First-principles data

[OFR2] TaW2Mo2C5 in P3m1, No. 156: volume = 10.6 Å³/atom
[DFT-r2SCAN] Ba4NiRh2Zn in P-6m2, No. 187, inner-shell 2p electrons of Ni atoms, reference: NiAl, in space group 221: binding energy from the Fermi level = 851.85 eV, binding energy shift = -0.95 eV, initial state part of the shift = -0.70 eV, screening part of the shift = -0.25 eV
[r²SCAN+rVV10] Si2C2H3Cl5 in P-1, No. 2: electron mass (at 21° from [1−11]) = 0.79 m_e, electron mass (at 21° from [110]) = 1.3 m_e, electron mass (at 19° from [011]) = 1.7 m_e
[DFT-r2SCAN] Y3Pt2CuIn3 in P-62m, No. 189: volume = 21.3 Å³/atom
[r²SCAN+rVV10] C26H32N2O8 in P-1: electrons per atom (filled shells, N 2p) = 3.5, band centre from the valence band top (filled shells, N 2p) = -4.36 eV
[r²SCAN+U] Ba2BiFeO6 in Fm-3m, No. 225: shear modulus = 84 GPa, Young's modulus = 210 GPa
[DFT-r2SCAN] Y2HfCo9 in R-3m, No. 166: log moment slope with log volume = 1.11, hydrostatic bulk modulus = 133 GPa
[DFT-r2SCAN] Mg14GaBi in P-6m2, No. 187: width of hyperbolic range = 0.00 eV, mean interband ε2 from 800 to 2500 nm = 79